* Th8Tc3Te4S (R-3m): r2SCAN+rVV10 Fermi-level density of states g(EF) in the presence of SOC 0.65 per eV per atom
* Ca2NiIr3Sn4 (P-4m2), 119Sn Mössbauer spectrum: r2SCAN mean isomer shift δ with respect to CaSnO3 or SnO2 1.57 mm/s